r2SCAN+rVV10 predicts that WO(P₂O₇) [#12] (at T = 300 K) has a v_median of heat carriers along the axis of largest κ of 2.6 km/s and a median relaxation time τ of the heat carriers in the direction of maximum thermal conductivity of 7.7 ps.

r2SCAN predicts that RbNbO₃ (rubidium niobium oxide) [#2] (at T = 300 K) has a v_median of heat carriers along the axis of largest κ of 1.4 km/s and a median relaxation time τ of the heat carriers in the direction of maximum thermal conductivity of 0.68 ps.

r2SCAN predicts that BaAu2(SO4)4 [C2/m] (at 600 K) has a v_median of heat carriers along the axis of largest κ of 1.8 km/s.

r2SCAN predicts that Nd₂SnS₅ (neodymium tin sulfide) [#55] (at T = 600 K) has a v_median of heat carriers along the axis of largest κ of 2.0 km/s and a median relaxation time τ of the heat carriers in the direction of maximum thermal conductivity of 2.5 ps.

r2SCAN predicts that Ba(AsF₆)F [#2] (at T = 300 K) has a v_median of heat carriers along the axis of largest κ of 1.3 km/s and a median relaxation time τ of the heat carriers in the direction of maximum thermal conductivity of 1.6 ps.

r2SCAN+rVV10 predicts that SiSe₂ [#14] (at T = 300 K) has a v_median of heat carriers along the axis of largest κ of 1.3 km/s and a median relaxation time τ of the heat carriers in the direction of maximum thermal conductivity of 13 ps.

r2SCAN+rVV10 predicts that OsO₃F₂ [#14] (at T = 300 K) has a median velocity of phonons carrying heat along the worst-conducting direction of 0.93 km/s and a median phonon scattering time for heat-carrying modes in the direction of poorest heat conduction of 6.6 ps.

r2SCAN+U predicts that NiAsO₄ [#109] (at T = 600 K) has a v_median of heat carriers along the axis of largest κ of 4.0 km/s and a median relaxation time τ of the heat carriers in the direction of maximum thermal conductivity of 2.5 ps.

r2SCAN+rVV10 gives Pb₂CdI₆ (lead cadmium iodide) [#162] (at T = 300 K) a v_median of heat carriers along the axis of largest κ of 0.95 km/s and a median relaxation time τ of the heat carriers in the direction of maximum thermal conductivity of 11 ps.

r2SCAN gives PbFCl-type YOCl (at T = 600 K) a v_median of heat carriers along the axis of largest κ of 2.6 km/s and a median relaxation time τ of the heat carriers in the direction of maximum thermal conductivity of 0.85 ps.

r2SCAN predicts that LiCuO2 [C2/m] (at 300 K) has a median velocity of phonons carrying heat along the worst-conducting direction of 2.2 km/s and a median phonon scattering time for heat-carrying modes in the direction of poorest heat conduction of 4.8 ps.

r2SCAN+rVV10 gives KGeH [P21/m] (at 300 K) a median velocity of phonons carrying heat along the worst-conducting direction of 1.3 km/s and a median phonon scattering time for heat-carrying modes in the direction of poorest heat conduction of 9.1 ps.

r2SCAN gives BaSn₃O₄ (barium tin oxide) [#190] (at T = 600 K) a v_median of heat carriers along the axis of largest κ of 2.0 km/s and a median relaxation time τ of the heat carriers in the direction of maximum thermal conductivity of 5.5 ps.

r2SCAN gives KNaAl₂O(AsO₄)₂ [#62] (at T = 300 K) a median phonon group velocity (heat-carrying modes) of 2.0 km/s and a median heat-carrier lifetime of 0.70 ps.

r2SCAN gives CaB₂C₂ [#140] (at T = 600 K) a v_median of heat carriers along the axis of largest κ of 6.3 km/s and a median relaxation time τ of the heat carriers in the direction of maximum thermal conductivity of 1.5 ps.

r2SCAN gives Cu₃(AsO₄)₂ [#2] (at T = 600 K) a v_median of heat carriers along the axis of largest κ of 2.5 km/s and a median relaxation time τ of the heat carriers in the direction of maximum thermal conductivity of 3.6 ps.